Computed values

[r2SCAN] GdCu4Au [No. 216]: field gradient Vzz (Gd) = 0.00 ×10²¹ V/m², field gradient Vzz (Cu) = -3.96 ×10²¹ V/m², field gradient's asymmetry (Cu) = 0.00, quadrupole coupling size (Cu) = 21.1 MHz, highest NQR line (Cu) = 10.5 MHz, field gradient Vzz (Au) = 0.00 ×10²¹ V/m²
[r2SCAN] Ni3Cu4Zn [No. 12]: field gradient Vzz (Zn) = -3.18 ×10²¹ V/m², field gradient's asymmetry (Zn) = 0.61, quadrupole coupling size (Zn) = 9.38 MHz, highest NQR line (Zn) = 2.65 MHz
[r2SCAN] YPd5Si [No. 123]: field gradient Vzz (Y) = -2.15 ×10²¹ V/m², field gradient's asymmetry (Y) = 0.00, field gradient Vzz (Si) = 0.12 ×10²¹ V/m², field gradient's asymmetry (Si) = 0.00
[r2SCAN] Ti4AgZn5 [No. 123]: field gradient Vzz (Ag) = 2.48 ×10²¹ V/m², field gradient's asymmetry (Ag) = 0.00
[r2SCAN+U] FePaAsO5 [No. 15]: field gradient Vzz (Fe) = -10.5 ×10²¹ V/m², field gradient's asymmetry (Fe) = 0.46, field gradient Vzz (As) = -29.1 ×10²¹ V/m², field gradient's asymmetry (As) = 0.87, quadrupole coupling size (As) = 219 MHz, highest NQR line (As) = 123 MHz
[r2SCAN+rVV10] UI4Br [P-1]: field gradient Vzz (Br) = 6.15 ×10²¹ V/m², field gradient's asymmetry (Br) = 0.82, quadrupole coupling size (Br) = 45.9 MHz, highest NQR line (Br) = 25.4 MHz
[r2SCAN] Sc2O2Te [P63/mmc]: field gradient Vzz (Sc) = -1.13 ×10²¹ V/m², field gradient's asymmetry (Sc) = 0.00, quadrupole coupling size (Sc) = 6.00 MHz, highest NQR line (Sc) = 1.29 MHz, field gradient Vzz (O) = -2.38 ×10²¹ V/m², field gradient's asymmetry (O) = 0.00
[r2SCAN] Ti6PtGa [No. 200]: field gradient Vzz (Ti) = -3.97 ×10²¹ V/m², field gradient's asymmetry (Ti) = 0.87, quadrupole coupling size (Ti) = 23.7 MHz, highest NQR line (Ti) = 4.66 MHz, field gradient Vzz (Pt) = 0.00 ×10²¹ V/m², field gradient Vzz (Ga) = 0.00 ×10²¹ V/m²
[r2SCAN] Ru2SnSi [P4/mmm]: field gradient Vzz (Si) = -0.63 ×10²¹ V/m², field gradient's asymmetry (Si) = 0.00
[r2SCAN+rVV10] La3IrSb [Pnma]: field gradient Vzz (Sb) = 3.94 ×10²¹ V/m², field gradient's asymmetry (Sb) = 0.29, quadrupole coupling size (Sb) = 51.7 MHz, highest NQR line (Sb) = 15.3 MHz
[r2SCAN] Ca6Ag5In [No. 65]: field gradient Vzz (In) = 4.90 ×10²¹ V/m², field gradient's asymmetry (In) = 0.11, quadrupole coupling size (In) = 91.5 MHz, highest NQR line (In) = 15.2 MHz
[r2SCAN+rVV10] C13H11ClN2OPt [No. 2]: field gradient Vzz (O) = 13.0 ×10²¹ V/m², field gradient's asymmetry (O) = 0.24, quadrupole coupling size (O) = 8.06 MHz, highest NQR line (O) = 2.39 MHz, field gradient Vzz (Cl) = 17.3 ×10²¹ V/m², field gradient's asymmetry (Cl) = 0.24
[r2SCAN+rVV10] Cs2MgCrS4 [No. 70]: field gradient Vzz (Cs) = 8.53 ×10²¹ V/m², field gradient's asymmetry (Cs) = 0.69, quadrupole coupling size (Cs) = 0.707 MHz, highest NQR line (Cs) = 0.144 MHz, field gradient Vzz (Mg) = -1.38 ×10²¹ V/m², field gradient's asymmetry (Mg) = 0.18
[r2SCAN] MgRh2Cu [No. 123]: field gradient Vzz (Cu) = 0.02 ×10²¹ V/m²
[r2SCAN+rVV10] CaLa2Te3 [P-3m1]: field gradient Vzz (Ca) = 0.13 ×10²¹ V/m², field gradient's asymmetry (Ca) = 0.00, quadrupole coupling size (Ca) = 0.133 MHz, highest NQR line (Ca) = 0.028 MHz, field gradient Vzz (La) = -0.30 ×10²¹ V/m², field gradient's asymmetry (La) = 0.00
[r2SCAN] TbRuGa3 [No. 221]: field gradient Vzz (Ru) = 3.03 ×10²¹ V/m², field gradient's asymmetry (Ru) = 0.00, quadrupole coupling size (Ru) = 33.7 MHz, highest NQR line (Ru) = 10.1 MHz
[r2SCAN] Co2FeSi [No. 123]: field gradient Vzz (Si) = 1.89 ×10²¹ V/m², field gradient's asymmetry (Si) = 0.00
[r2SCAN] Y6PtO12 [No. 148]: field gradient Vzz (Y) = -13.1 ×10²¹ V/m², field gradient's asymmetry (Y) = 0.30
[r2SCAN] La2AgAlS5 [No. 36]: field gradient Vzz (Ag) = 2.28 ×10²¹ V/m², field gradient's asymmetry (Ag) = 0.62, field gradient Vzz (Al) = 0.47 ×10²¹ V/m², field gradient's asymmetry (Al) = 0.17, quadrupole coupling size (Al) = 1.66 MHz, highest NQR line (Al) = 0.494 MHz
[r2SCAN] TaNb6Ir [Pm-3]: field gradient Vzz (Ta) = 0.00 ×10²¹ V/m², field gradient Vzz (Nb) = 11.5 ×10²¹ V/m², field gradient's asymmetry (Nb) = 0.19, quadrupole coupling size (Nb) = 88.8 MHz, highest NQR line (Nb) = 14.8 MHz, field gradient Vzz (Ir) = 0.00 ×10²¹ V/m²
[r2SCAN] LuTiO3Br [No. 12]: field gradient Vzz (Lu) = -26.1 ×10²¹ V/m², field gradient's asymmetry (Lu) = 0.39, quadrupole coupling size (Lu) = 2207 MHz, highest NQR line (Lu) = 465 MHz, field gradient Vzz (Ti) = -3.39 ×10²¹ V/m², field gradient's asymmetry (Ti) = 0.82
[r2SCAN] Y2HfGe2 [No. 127]: field gradient Vzz (Y) = -2.39 ×10²¹ V/m², field gradient's asymmetry (Y) = 0.18, field gradient Vzz (Hf) = 19.1 ×10²¹ V/m², field gradient's asymmetry (Hf) = 0.00, quadrupole coupling size (Hf) = 1557 MHz, highest NQR line (Hf) = 334 MHz
[r2SCAN] YZnGe [No. 194]: field gradient Vzz (Zn) = 2.36 ×10²¹ V/m², field gradient's asymmetry (Zn) = 0.00, quadrupole coupling size (Zn) = 6.97 MHz, highest NQR line (Zn) = 2.09 MHz, field gradient Vzz (Ge) = -2.66 ×10²¹ V/m², field gradient's asymmetry (Ge) = 0.00
[r2SCAN] Ag4S2F3 [No. 15]: field gradient Vzz (S) = 18.3 ×10²¹ V/m², field gradient's asymmetry (S) = 0.42, quadrupole coupling size (S) = 30.7 MHz, highest NQR line (S) = 15.8 MHz
[r2SCAN+rVV10] K2ReBr2Cl4 [C2/m]: field gradient Vzz (K) = 0.25 ×10²¹ V/m², field gradient's asymmetry (K) = 0.31, quadrupole coupling size (K) = 0.362 MHz, highest NQR line (K) = 0.184 MHz, field gradient Vzz (Re) = 7.61 ×10²¹ V/m², field gradient's asymmetry (Re) = 0.04
[r2SCAN] La6RhAl2 [No. 189]: field gradient Vzz (Rh) = 10.8 ×10²¹ V/m², field gradient's asymmetry (Rh) = 0.01
[r2SCAN] Hf5Mn4Co [No. 123]: field gradient Vzz (Co) = -2.39 ×10²¹ V/m², field gradient's asymmetry (Co) = 0.00, quadrupole coupling size (Co) = 24.3 MHz, highest NQR line (Co) = 5.20 MHz
[r2SCAN] SrPd4In [No. 216]: field gradient Vzz (Sr) = 0.00 ×10²¹ V/m², field gradient Vzz (Pd) = -7.32 ×10²¹ V/m², field gradient's asymmetry (Pd) = 0.00, quadrupole coupling size (Pd) = 117 MHz, highest NQR line (Pd) = 35.1 MHz, field gradient Vzz (In) = 0.00 ×10²¹ V/m²
[r2SCAN+rVV10] SnBi [No. 119]: field gradient Vzz (Bi) = 15.5 ×10²¹ V/m², field gradient's asymmetry (Bi) = 0.00, quadrupole coupling size (Bi) = 159 MHz, highest NQR line (Bi) = 26.4 MHz
[r2SCAN+U+rVV10] RbTlVI6 [P312]: field gradient Vzz (Rb) = -1.99 ×10²¹ V/m², field gradient's asymmetry (Rb) = 0.02, quadrupole coupling size (Rb) = 6.41 MHz, highest NQR line (Rb) = 3.20 MHz, field gradient Vzz (Tl) = 1.50 ×10²¹ V/m², field gradient's asymmetry (Tl) = 0.25
[r2SCAN+U] Rb3Y2PuO6 [No. 12]: field gradient Vzz (Y) = 8.44 ×10²¹ V/m², field gradient's asymmetry (Y) = 0.04
[r2SCAN] NbRu4Sn3 [No. 139]: field gradient Vzz (Nb) = 0.65 ×10²¹ V/m², field gradient's asymmetry (Nb) = 0.25, quadrupole coupling size (Nb) = 5.04 MHz, highest NQR line (Nb) = 0.835 MHz, field gradient Vzz (Ru) = 1.66 ×10²¹ V/m², field gradient's asymmetry (Ru) = 0.14